In3Mn deposited on a-SiO2 / r²SCAN with HSE06 band edges (remark: a learned potential made the glass; doubtful) / hole barrier: 5.209 eV
cubic ordered Mg0.75Hg0.25Se (P-43m) / GW (G₀W₀@r²SCAN) / computed band gap: 2.94 eV
SrSbSe2F (P4/nmm), electrons / r²SCAN + SOC (remark: The undoped crystal's own electrons and holes change the coefficient by 10 μV/K or more up to 10¹⁹ per cm³ at 300 K, up to 10²⁰ at 600 K and up to 10²⁰ at 900 K, and the second set's often at heavier doping and lower temperature too. Those values, of which some even have their sign reversed, hang on the gap, and on giving electrons and holes the same relaxation time. r2SCAN usually makes a gap too narrow. HSE06 gives these bands a gap of 0.06 eV) / Seebeck coefficient at 600 K (doping 1e+18 per cm³): -3 μV/K / Seebeck coefficient at 600 K (doping 1e+19 per cm³): -39 μV/K / Seebeck coefficient at 600 K (doping 1e+20 per cm³): -155 μV/K / Seebeck coefficient at 600 K (doping 1e+21 per cm³): -95 μV/K
monoclinic Fe8Co2Ga (C2/m) / DFT (r2SCAN) / computed band gap: 0.00 eV
orthorhombic Mg2Ag7Al2 (Imm2) / DFT (r2SCAN) / resistivity times mean free path along worst axis: 28.1 ×10⁻¹⁶ Ω m²
Cu2Co3Mn3O16 (Cm) / r²SCAN+U / density: 5.04 g/cm³
triclinic PtSi3P2 (P1), substitutional arsenic impurity at the phosphorus site (As(P)), 1a site (0.44, 0.68, 0.33), most favorable growth conditions for the defect / r²SCAN with HSE06 band edges / formation energy with Fermi level at valence band top (charge 0): -0.03 eV
MoFe2 Laves phase / DFT (r2SCAN) / net magnetic moment: 1.79 μB per atom
CoV2Se4 (C2/m) / DFT (r2SCAN) / energy above hull: 19 meV/atom / cohesive energy: 4.25 eV/atom / density: 5.99 g/cm³
monoclinic Sb2STe2 (P2/m), free-standing 2D crystal, number of layers: 2 / r²SCAN+D3(BJ) (remark: doubtful: differences from other cells or methods may come from unequal k-meshes, smearings or other settings) / cleavage energy: 0.31 J/m²
hexagonal Ba3WC3 (P63) / DFT (r2SCAN) / bulk modulus: 36 GPa
Ba2ZnAs2 (Ibam) / r²SCAN+rVV10 / electron density of states mass: 0.60 m_e / effective density of conduction states at 300 K: 1.2e+19 per cm³ / distance to the next conduction band: 0.06 eV / hole mass: 0.56 m_e / hole density of states mass: 3.2 m_e / effective density of valence states at 300 K: 1.4e+20 per cm³
orthorhombic Ru2IrNi (Pmm2) / DFT (r2SCAN) / density: 14.45 g/cm³ / mean distance to the nearest neighbour: 2.576 Å / lattice constant a: 2.669 Å / lattice constant b: 3.710 Å / lattice constant c: 5.257 Å / mean distance from the Ir site to its 12 nearest neighbours: 2.646 Å
orthorhombic In5S5Br (Pmn21), at a temperature of 300 K / DFT (r2SCAN) / frequency below which heat is carried in 100 nm grains (50%): 56 cm-1 / frequency below which heat is carried in 100 nm grains (90%): 184 cm-1
orthorhombic IrGaAl (Pnma) / DFT (r2SCAN) / states at Fermi level with spin-orbit coupling: 0.17 per eV per atom
cubic Cs2MnCl6 (Fm-3m) / r²SCAN+U+rVV10 / bulk modulus: 16 GPa